Simulation summary

Compound	Symmetry	System	Theory	Result
C12H8N4S4Zn	C2/c	(110) surface, ending in H over S (out of CS), S, C (out of CS), S and C, from the bulk band edges	r²SCAN+rVV10	surface ionization energy 5.77 eV
BiIrS (100) surface	P2₁3, no. 198	terminated by BiS over Ir, from the bulk band edges	r²SCAN	surface ionization energy 5.01 eV
MgGa2Te4	P-3m1	(0001) surface	r²SCAN+rVV10	surface ionization energy 4.68 eV
CaLaFe₂O₆ (010) surface	Pmn2₁, no. 31	terminated by 2 O over Ca, from the bulk band edges	r²SCAN	surface ionization energy 5.42 eV
MnVO₄ (001) surface	Imma, no. 74	-	r²SCAN	surface ionization energy 7.02 eV
MgLaNO (100) surface	Pca2₁, no. 29	14.2 Å film	HSE	surface ionization energy 3.88 eV
La₂Se₂S (100) surface	Cmc2₁, no. 36	terminated by La₂Se₂S over La₂Se₂S, from the bulk band edges	HSE	surface ionization energy 4.40 eV
MgCdZnSe₃ (10-10) surface	P6₃mc, no. 186	3.6 Å film	GAM	surface ionization energy 5.57 eV
Na2Se2	P63/mmc	(10-11) surface, ending in half a plane of Na over Na and Se, from the bulk band edges	r²SCAN+rVV10	surface ionization energy 3.42 eV
YGa₃Te₆ (3-1-21) surface	P-31c, no. 163	-	r²SCAN+rVV10	surface ionization energy 5.71 eV
SrGe₂F₆ (201) surface	C2/m, no. 12	terminated by F over GeF₂, from the bulk band edges	HSE	surface ionization energy 7.00 eV
ordered Ga₀.₆Al₀.₄As (100) surface	I-4m2, no. 119	4.0 Å film	GGA-PBEsol	surface ionization energy 5.41 eV
RhTiVO₆ (110) surface	P4₂nm, no. 102	-	r²SCAN+U	surface ionization energy 6.42 eV
Li₃Ni₄SbO₈ (10-1) surface	C2/m, no. 12	-	r²SCAN	surface ionization energy 4.93 eV
Te₂As₂S	-	atomically thin sheet, two layers, turned 180°, Te over S	v2-sregTM	ionization energy 4.87 eV
HgTeSe₂	-	atomically thin sheet	GGA-PBEsol	ionization energy 5.50 eV